Calculated properties

Formula  Space group  Functional  Remark  Formation energy from the elements [eV/atom]
rhombohedral intermetallic W$_3$Ta  R$\bar{3}$m  revTPSS  doubtful: it includes the strain energy of another functional's geometry  -0.07
monoclinic sodium yttrium iridium oxide (NaY$_2$IrO$_6$)  P2$_1$/c  DFT (r2SCAN)  -  -2.52
KLiBaH4  Cmcm  DFT (r2SCAN)  -  -0.50
trigonal ordered In$_{0.5}$Ga$_{0.5}$Te$_{0.5}$Se$_{0.5}$  P3m1  r2SCAN+rVV10  -  -0.46
monoclinic vanadium chromium arsenide (V$_2$CrAs$_4$)  C2/m  DFT (r2SCAN)  -  -0.37
monoclinic intermetallic Fe$_7$Ga$_3$  C2/m  DFT (r2SCAN)  -  -0.11
LiGa3Te5  P213  r2SCAN+rVV10  -  -0.51
cubic intermetallic Mg$_4$RhAu$_6$Ga$_6$  Im$\bar{3}$m  DFT (PBEsol)  -  -0.45
hexagonal calcium iridium oxide (Ca$_2$IrO$_4$)  P$\bar{6}$2m  DFT (r2SCAN)  -  -2.24
trigonal intermetallic Y$_3$Cu$_2$Ga  P$\bar{3}$m1  DFT (r2SCAN)  -  -0.38
cubic intermetallic Ta$_4$CoRu$_7$Al$_4$  P$\bar{4}$3m  DFT (r2SCAN)  -  -0.77
La6SbAs3Te2  C2/m  r2SCAN+rVV10  -  -1.84